crystal & space group & system & lab value & method & remark & result \\
\hline
Cs2Hg3Ge2S8 & P-1 & - & - & r2SCAN+rVV10 & - & maximum phonon wavenumber 407 cm⁻¹; ω$_{LO}$,max at Γ 407 cm⁻¹; centroid of the phonon DOS 172 cm⁻¹; Debye temperature from the mean phonon frequency 329 K; maximum phonon gap 38 cm⁻¹; zero-point energy (ZPE) 31.9 meV atom⁻¹ \\
Ba$_4$SnTe$_5$ & I4 & - & - & r2SCAN+rVV10 and r2SCAN & - & strongest infrared line wavenumber 42 cm⁻¹; infrared intensity I$_{IR}$ of the strongest IR-active phonon 395 km/mol; total IR intensity 1708 km/mol; ω$_{LO}$,max 145 cm⁻¹ \\
indium titanate & Pnma & hole transport & - & r2SCAN+SOC & The holes are so heavy that they may hop rather than move in bands, which the calculation assumes & thermopower at 300 K for a doping level of 1e+18 cm⁻³ 789 μV K⁻¹; thermopower at 300 K for a doping level of 1e+19 cm⁻³ 591 μV K⁻¹; thermopower at 300 K for a doping level of 1e+20 cm⁻³ 393 μV K⁻¹; thermopower at 300 K for a doping level of 1e+21 cm⁻³ 198 μV K⁻¹ \\
MnGe$_3$Te$_4$ & R$\bar{3}$m & - & - & r2SCAN & - & atomic volume 26.2 Å³ per atom \\
tetragonal TaO$_2$(100)/rhombohedral IrF$_3$(0001) stack & - & - & - & r2SCAN+rVV10 & - & minimum interfacial distance 2.02 Å; interface dipole -1.81 eV \\
Y$_2$RhZn & P4/mmm & - & - & r2SCAN & - & unscreened Drude ħω_p 5.28 eV; lowest principal unscreened plasma frequency 4.75 eV; lowest plasmon energy ħω_pl 12.19 eV; −Re(ε)/Im(ε) at a wavelength of 633 nm 0.26; solar absorptivity of the opaque material 42 %; luminous transmittance of a 10 nm thick film 39 % \\
Ca$_2$BiO$_4$ & Pbam & - & - & r2SCAN & - & N(E$_F$) with SOC 0.31 per eV per atom \\
CsLaCdTe$_3$ & Cmcm & - & - & r2SCAN+SOC & - & spin-splitting energy ΔE (VB) 0.00 meV; spin-splitting coefficient α$_{VB}$ 0.00 eV Å; spin splitting Δ$_{CB}$ 0.00 meV; SOC-induced spin-splitting parameter α (conduction band) 0.00 eV Å \\
MgIn$_{15}$Bi$_4$ & P4/mmm & - & - & r2SCAN+rVV10 & - & formation energy 0.01 eV/atom \\
Al3H7S & P3m1 & - & - & r2SCAN+rVV10 & - & relaxation strain of the exfoliated layer 0.0 %; interlayer distance in the bulk crystal 5.41 Å; shortest interlayer contact distance d$_{min}$ 3.16 Å \\
Ba$_3$Si$_2$As$_4$ & C2/c & arsenic vacancy defect, at (0.24, 0.43, 0.25), Wyckoff 8f, defect E$_{form}$ minimized over allowed chemical potentials & - & r2SCAN+rVV10 with HSE06 band edges & further charges may be stable & defect formation enthalpy with the Fermi energy at midgap 1.68 eV \\
stannite-type Cu$_2$HgGeS$_4$ & - & -2% (110) biaxial strain & unstrained Cu2HgGeS4 (high-temperature orthorhombic, Pmn21): band gap = 1.6 eV & HSE06 & - & calculated VBM–CBM gap 1.15 eV \\